Computed values

| Compound | Space group | Case | Method | Remark | Result |
|---|---|---|---|---|---|
| SrReO3 | C2/m | - | r2SCAN meta-GGA | - | electron effective mass 2.00 electron masses |
| Bi12SiO20 (100) covered by Cr2AlC (0001) | - | - | r2SCAN+rVV10 | this method failed a lab check: work of separation | work of separation 2.76 J/m² |
| Cd2Ge2AsP3 | C2, monoclinic | at 300 K | r2SCAN meta-GGA | - | frequency below which heat is carried (50%) 34 cm-1; frequency below which heat is carried (90%) 78 cm-1 |
| Sn2S3Se | C2/m, monoclinic | -1% biaxial strain in the (001) plane | rev-vdW-DF2 | - | hole mass (harmonic mean over directions) 0.599 m_e; energy relative to the unstrained cell 1.260 meV/atom; mean in-plane stress, positive in tension -0.783 GPa |